{"formula": "Li₂Ge₂S₅", "sg": "Imm2", "xc": "r2SCAN+rVV10", "volume of the conventional unit cell [Å³]": 376.4, "number of atoms in the cell": 18, "volume per atom [Å³]": 20.91}
{"formula": "NiAl2", "sg": "Immm", "xc": "MACE-MPA-0 (machine-learned potential)", "volume of the conventional unit cell (6 atoms) [Å³]": 79.81, "volume per atom [Å³]": 13.30}
{"formula": "CaSnTeO₆", "sg": "P312", "xc": "r2SCAN meta-GGA", "volume of the conventional unit cell (Z = 1) [Å³]": 121.0}
{"formula": "Sc₃Rh₂Al", "sg": "P4/mmm", "xc": "DFT (PBEsol)", "volume of the conventional unit cell (6 atoms) [Å³]": 102.4, "volume per atom [Å³]": 17.06}
{"formula": "phosphorus (P)", "sg": "P2/m", "xc": "BEEF-vdW", "volume of the conventional unit cell (4 atoms) [Å³]": 85.80, "volume per atom [Å³]": 21.45}
{"formula": "YCrSe₃", "sg": "Pnma", "xc": "r2SCAN meta-GGA", "volume of the conventional unit cell (20 atoms) [Å³]": 440.8}
{"formula": "Ti₆Ga₂O", "sg": "P3̄m1", "xc": "r2SCAN meta-GGA", "volume of the conventional unit cell [Å³]": 131.9, "number of atoms in the cell": 9}
{"formula": "cubic strontium fluoride", "sg": "Fm3̄m", "xc": "r2SCAN meta-GGA", "volume of the conventional unit cell [Å³]": 194.2, "number of formula units Z": 4, "volume per atom [Å³]": 16.18}